DFT results

Compound, Space group, System, Functional, Remark, Result
CaEu(OH)₂Cl₂, P3m1, -, r2SCAN, -, nearest neighbours (O–H) 0.97 Å; nearest neighbours (Ca–O) 2.37 Å; nearest neighbours (Eu–O) 2.42 Å; nearest neighbours (H–Cl) 2.71 Å
Li₂UO₄, Pnma, -, r2SCAN, -, bulk over shear modulus 1.85; longitudinal sound speed 4.64 km/s; transverse sound speed 2.60 km/s; mean sound speed 2.89 km/s; Debye temperature 380 K; minimum lattice thermal conductivity 1.1 W/(m K)
Pd₈AuTe₂, C2/m, -, r2SCAN, -, plasma frequency 3.79 eV; rms Fermi velocity 4.47 ×10⁵ m/s; resistivity times mean free path 16.4 ×10⁻¹⁶ Ω m²; lowest plasma frequency 3.35 eV; highest plasma frequency 4.00 eV; resistivity times mean free path along best axis 14.5 ×10⁻¹⁶ Ω m²
Na₂Sb₄O₇, C2/c, at 300 K, r2SCAN, -, median free path (heat carriers) 16 nm; median speed (heat carriers) 1.8 km/s; median lifetime (heat carriers) 10 ps
TlBi₂F₇, P2₁/c, -, r2SCAN+rVV10, -, volume 16 Å³/atom
BiIn3S6, P21/m, "(10-1) surface, ending in S over S and In, from the bulk band edges", r2SCAN+rVV10, -, surface electron affinity 4.9 eV
orthorhombic Bi₂SiO₅, Cmc2₁, -, r2SCAN, -, compliances at 0 K (S11) 10.0 1/TPa; compliances at 0 K (S22) 8.72 1/TPa; compliances at 0 K (S33) 6.31 1/TPa; compliances at 0 K (S12) -4.04 1/TPa; compliances at 0 K (S13) -0.75 1/TPa; compliances at 0 K (S23) -0.78 1/TPa
"a-Ta₂O₅-MgO (47.1 mol% Ta₂O₅, balance MgO)", -, -, r2SCAN+rVV10, a learned potential made the glass; this method failed its lab check; its conductivities tend to be low, Allen-Feldman thermal conductivity (600 K) 0.917 W/(m K)
Y3Ni2IrIn3, P-62m, -, r2SCAN, -, states at the Fermi level per eV per atom of its element (Y 4d) 1.03; states at the Fermi level per eV per atom of its element (Ni 3d) 0.47; states at the Fermi level per eV per atom of its element (Ir 5d) 0.51; states at the Fermi level per eV per atom of its element (In 5s) 0.032; states at the Fermi level per eV per atom of its element (In 5p) 0.69
ZnAlNO, Pmc21, -, PBEsol, -, volume 11 Å³/atom
Sr2In2Sn, C2/m, 119Sn Mössbauer spectrum, r2SCAN, -, isomer shift against CaSnO3 or SnO2 (Sn) 1.91 mm/s; quadrupole splitting (Sn) 0.58 mm/s; field gradient Vzz (Sn) -6.46 ×10²¹ V/m²; field gradient's asymmetry (Sn) 0.68
Cd₀.₇₅Sn₀.₂₅Se, P6₃mc, statistically disordered mixed crystal, r2SCAN+rVV10, "The cell didn't keep the structure that is given, since its atoms moved up to 1.1 Å from their sites, so its values are those of a distorted form", mean lengths of the given structures bonds (Cd–Se) 2.65 Å; mean lengths of the given structures bonds (Sn–Se) 2.89 Å